Simulation summary

monoclinic I₂O₅ [C2, #5]; r2SCAN; volume of the unit cell (Z = 2) 213.4 Å³
tetragonal Ti₅CoZn₄ [P4/mmm, #123]; PET-OMat-S (machine-learned potential); volume of the conventional unit cell 150.8 Å³; number of atoms in the cell 10
Nowotny–Juza LiZnP; PBEsol; unit cell volume 181.5 Å³; number of atoms in the cell 12
cubic Ba₄As₂Se [Fd3̄m, #227]; r2SCAN; unit cell volume 2570 Å³; number of formula units Z 8; volume per atom 45.89 Å³
tetragonal HfTi₃N₂ [P4mm, #99]; PBEsol; conventional cell volume 76.69 Å³; number of atoms in the cell 6
CrB-type CaSi [Cmcm, #63]; MACE-MPA-0 (machine-learned potential); volume of the unit cell 188.8 Å³; number of formula units Z 4; volume per atom 23.60 Å³
monoclinic SbB₂CO₆ [P2₁/c, #14]; r²SCAN+rVV10; conventional cell volume (40 atoms) 628.4 Å³; volume per atom 15.71 Å³
HfGeSi2O8 [C2/m]; PBEsol; cell volume (24 atoms) 224.2 Å³
Zr(SO4)2 [Pnma]; r2SCAN; cell volume 517.9 Å³; number of formula units Z 4
monoclinic LaSc₂NbS₆ [Cm, #8]; r²SCAN+rVV10; unit-cell volume 1387 Å³; number of formula units Z 6
cubic FeNi [Pm3̄m, #221]; PET-OMat-S (machine-learned potential); conventional cell volume 22.89 Å³; number of formula units Z 1
CaNi2SbBi [P4/nmm]; PBE; unit cell volume 212.3 Å³; number of formula units Z 2
orthorhombic MnCrNiO₄ [Cmcm, #63]; PBE+U; cell volume (Z = 4) 335.2 Å³
triclinic RbLiHg₂F₈ [P1̄, #2]; r2SCAN; volume of the conventional unit cell 195.2 Å³; number of formula units Z 1; volume per atom 16.27 Å³
orthorhombic Sr₃Mg₃Al₈ [Immm, #71]; r2SCAN; unit cell volume (28 atoms) 659.1 Å³
orthorhombic AlCrTi₂Ta₂O₁₂ [Cmmm, #65]; HSE06; cell volume V (Z = 2) 376.6 Å³
monoclinic AgMnCl₄ [C2/c, #15]; r²SCAN+U+rVV10; volume of the conventional unit cell 549.1 Å³; number of formula units Z 4
tetragonal Cu₃Ge₂Sb₅ [I4̄m2, #119]; r²SCAN+rVV10; cell volume V (20 atoms) 513.0 Å³
AgCrO2 [C2/m]; MACE-MPA-0 (machine-learned potential) (remark: doubtful); conventional cell volume (Z = 2) 101.5 Å³
tetragonal Sr₂CaNSb [P4/mmm, #123]; PBEsol; unit cell volume (Z = 1) 128.0 Å³
tetragonal Hf₂N₂Te [P4₂/nmc, #137]; r2SCAN; unit cell volume 191.4 Å³; number of atoms in the cell 10; volume per atom 19.14 Å³
tetragonal In₄GaP₅ [I4̄, #82]; PET-MAD-S 1.6 (machine-learned potential); unit-cell volume 490.4 Å³; number of atoms in the cell 20; volume per atom 24.52 Å³
monoclinic VNb₅N₃ [Cm, #8]; PET-OMat-S (machine-learned potential); unit cell volume 239.5 Å³; number of formula units Z 2; volume per atom 13.31 Å³
Ni3Cu2Ga [Cmmm]; PET-OMat-S (machine-learned potential); volume of the unit cell 138.5 Å³; number of atoms in the cell 12
tetragonal Hg₂STe [P4̄m2, #115]; PBEsol; unit cell volume 119.5 Å³; number of formula units Z 1
tetragonal LuTi₂TaO₈ [I4̄m2, #119]; PBEsol; volume of the unit cell (24 atoms) 290.2 Å³
tetragonal BaLaMnRuO₆ [I4̄, #82]; r2SCAN; cell volume 253.2 Å³; number of formula units Z 2
CuMgZnAlS4 [I-4]; PET-MAD-S 1.6 (machine-learned potential); cell volume (Z = 2) 315.3 Å³
tetragonal MnFeSi₄ [P4/mmm, #123]; r2SCAN; unit-cell volume 75.12 Å³; number of atoms in the cell 6; volume per atom 12.52 Å³
hexagonal SnC [P6₃mc, #186]; PBEsol; unit cell volume (Z = 6) 193.0 Å³
hexagonal Ti₄C₂SnP [P6̄m2, #187]; SCAN; unit-cell volume 109.3 Å³; number of formula units Z 1
rhombohedral CdIn₄Sb₄Se [R3m, #160]; PET-MAD-S 1.6 (machine-learned potential); unit cell volume (hexagonal axes, 30 atoms) 1017 Å³